DFT results

Mn6RuPd (Pm-3) (in the unit cell of V6RuPd) was studied in PBEsol+DMFT, where its largest lasting magnetic moment of any d shell in the paramagnetic regime equals 3.209 μ_B and its maximum equal-time d-shell moment equals 3.455 μ_B.